Computed values

| formula | symmetry | theory | result |
|---|---|---|---|
| cubic Ho₄RhIn | #216 | r2SCAN meta-GGA | E above hull 0.0 meV per atom; DOS at E_F 0.46 per eV per atom; band-structure Sommerfeld coefficient γ_band 6.54 mJ/(mol K²); ρ 9.45 g/cc |
| hexagonal SrGaSn | #194 | r2SCAN meta-GGA | E above hull 0.0 meV per atom; crystal binding energy relative to isolated atoms 3.27 eV per atom; DOS at E_F 0.17 per eV per atom; band-structure Sommerfeld coefficient γ_band 1.20 mJ/(mol K²); ρ 5.38 g/cc; E_form (SOC) -0.636 eV per atom |
| cubic RhIrCuGa | #216 | r2SCAN meta-GGA | E above hull 86 meV per atom; crystal binding energy relative to isolated atoms 5.12 eV per atom; DOS at E_F 0.83 per eV per atom; band-structure Sommerfeld coefficient γ_band 7.80 mJ/(mol K²); ρ 13.48 g/cc; E_form (SOC) -0.286 eV per atom |
| orthorhombic La₄Ni₂Rh | #43 | r2SCAN meta-GGA | E above hull 29 meV per atom; crystal binding energy relative to isolated atoms 4.74 eV per atom; DOS at E_F 0.94 per eV per atom; band-structure Sommerfeld coefficient γ_band 15.61 mJ/(mol K²); ρ 7.24 g/cc |
| Sr2MgIn | Fm-3m | r2SCAN meta-GGA | E above hull 36 meV per atom; crystal binding energy relative to isolated atoms 2.25 eV per atom; DOS at E_F 0.65 per eV per atom; band-structure Sommerfeld coefficient γ_band 6.12 mJ/(mol K²); ρ 3.78 g/cc |
| triclinic Ca₃Cr₃N₅ | #2 | r2SCAN meta-GGA | E above hull 110 meV per atom; crystal binding energy relative to isolated atoms 4.61 eV per atom; DOS at E_F 0.23 per eV per atom; band-structure Sommerfeld coefficient γ_band 5.8 mJ/(mol K²); ρ 3.93 g/cc |
| monoclinic Cs₃SnSb₃ | #8 | r2SCAN+rVV10 | E above hull 28 meV per atom; crystal binding energy relative to isolated atoms 2.55 eV per atom; DOS at E_F 0.02 per eV per atom; band-structure Sommerfeld coefficient γ_band 0.35 mJ/(mol K²); ρ 4.77 g/cc; E_form (SOC) -0.525 eV per atom |
| hexagonal Mg₁₄ZnBi | #187 | r2SCAN meta-GGA | E above hull 56 meV per atom; crystal binding energy relative to isolated atoms 1.74 eV per atom; DOS at E_F 0.36 per eV per atom; band-structure Sommerfeld coefficient γ_band 13.6 mJ/(mol K²); ρ 2.86 g/cc; E_form (SOC) -0.004 eV per atom |
| tetragonal Sc₄TiGa₅ | #123 | r2SCAN meta-GGA | E above hull 67 meV per atom; crystal binding energy relative to isolated atoms 4.08 eV per atom; DOS at E_F 0.35 per eV per atom; band-structure Sommerfeld coefficient γ_band 8.2 mJ/(mol K²); ρ 5.29 g/cc |
| tetragonal SrAu₂GaAl | #129 | r2SCAN meta-GGA | E above hull 2 meV per atom; crystal binding energy relative to isolated atoms 3.69 eV per atom; DOS at E_F 0.42 per eV per atom; band-structure Sommerfeld coefficient γ_band 4.90 mJ/(mol K²); ρ 9.01 g/cc; E_form (SOC) -0.698 eV per atom |
| rhombohedral Tl₂Fe₂O₇ | #166 | r2SCAN+U | E above hull 100 meV per atom; DOS at E_F 0.13 per eV per atom; band-structure Sommerfeld coefficient γ_band 3.3 mJ/(mol K²); ρ 8.33 g/cc; E_form (SOC) -1.050 eV per atom |
| rhombohedral ScMg₈Pt₆ | #148 | r2SCAN meta-GGA | E above hull 61 meV per atom; crystal binding energy relative to isolated atoms 4.26 eV per atom; DOS at E_F 0.35 per eV per atom; band-structure Sommerfeld coefficient γ_band 12.4 mJ/(mol K²); ρ 8.38 g/cc; E_form (SOC) -0.779 eV per atom |
| tetragonal TaCoAl₅ | #123 | r2SCAN meta-GGA | E above hull 97 meV per atom; crystal binding energy relative to isolated atoms 4.68 eV per atom; DOS at E_F 0.43 per eV per atom; band-structure Sommerfeld coefficient γ_band 7.14 mJ/(mol K²); ρ 5.87 g/cc; E_form (SOC) -0.298 eV per atom |
| Sr3RhCu | P21/m | r2SCAN meta-GGA | E above hull 66 meV per atom; crystal binding energy relative to isolated atoms 3.07 eV per atom; DOS at E_F 0.38 per eV per atom; band-structure Sommerfeld coefficient γ_band 4.50 mJ/(mol K²); ρ 4.48 g/cc |
| orthorhombic LaPS | #62 | r2SCAN meta-GGA | E above hull 62 meV per atom; crystal binding energy relative to isolated atoms 5.26 eV per atom; DOS at E_F 0.005 per eV per atom; band-structure Sommerfeld coefficient γ_band 0.036 mJ/(mol K²); ρ 4.87 g/cc |
| HfIr7 | Fm-3m | r2SCAN meta-GGA | E above hull 11 meV per atom; crystal binding energy relative to isolated atoms 7.44 eV per atom; DOS at E_F 0.60 per eV per atom; band-structure Sommerfeld coefficient γ_band 11.28 mJ/(mol K²); ρ 21.46 g/cc; E_form (SOC) -0.410 eV per atom |
| orthorhombic CoIr | #51 | r2SCAN meta-GGA | E above hull 39 meV per atom; crystal binding energy relative to isolated atoms 5.89 eV per atom; DOS at E_F 0.94 per eV per atom; band-structure Sommerfeld coefficient γ_band 4.44 mJ/(mol K²); ρ 16.5 g/cc; E_form (SOC) 0.032 eV per atom |
| Rb2PdSnBr6 | Fm-3m | r2SCAN+rVV10 | E above hull 87 meV per atom; crystal binding energy relative to isolated atoms 3.02 eV per atom; DOS at E_F 0.19 per eV per atom; band-structure Sommerfeld coefficient γ_band 4.6 mJ/(mol K²); ρ 4.56 g/cc; E_form (SOC) -1.171 eV per atom |
| monoclinic Sr₂Mg₃Ga₂ | #12 | r2SCAN meta-GGA | E above hull 56 meV per atom; crystal binding energy relative to isolated atoms 2.33 eV per atom; DOS at E_F 0.41 per eV per atom; band-structure Sommerfeld coefficient γ_band 6.79 mJ/(mol K²); ρ 3.36 g/cc |
| orthorhombic BiInO₄ | #65 | r2SCAN meta-GGA | E above hull 27 meV per atom; crystal binding energy relative to isolated atoms 3.97 eV per atom; DOS at E_F 0.014 per eV per atom; band-structure Sommerfeld coefficient γ_band 0.18 mJ/(mol K²); ρ 8.03 g/cc; E_form (SOC) -1.220 eV per atom |
| orthorhombic RhIr₂Pt₆ | #69 | r2SCAN meta-GGA | E above hull 54 meV per atom; crystal binding energy relative to isolated atoms 5.93 eV per atom; DOS at E_F 1.42 per eV per atom; band-structure Sommerfeld coefficient γ_band 30.24 mJ/(mol K²); ρ 20.48 g/cc; E_form (SOC) 0.043 eV per atom |
| rhombohedral YNi₃Al₉ | #155 | r2SCAN meta-GGA | E above hull 0.0 meV per atom; crystal binding energy relative to isolated atoms 4.43 eV per atom; DOS at E_F 0.18 per eV per atom; band-structure Sommerfeld coefficient γ_band 5.5 mJ/(mol K²); ρ 4.08 g/cc |
| tetragonal Ti₅SnSi₂ | #140 | r2SCAN meta-GGA | E above hull 34 meV per atom; crystal binding energy relative to isolated atoms 5.15 eV per atom; DOS at E_F 0.76 per eV per atom; band-structure Sommerfeld coefficient γ_band 14.24 mJ/(mol K²); ρ 5.17 g/cc; E_form (SOC) -0.646 eV per atom |
| orthorhombic La₃Ga₂Sn₃ | #63 | r2SCAN meta-GGA | E above hull 14 meV per atom; crystal binding energy relative to isolated atoms 4.23 eV per atom; DOS at E_F 0.32 per eV per atom; band-structure Sommerfeld coefficient γ_band 6.08 mJ/(mol K²); ρ 6.89 g/cc; E_form (SOC) -0.827 eV per atom |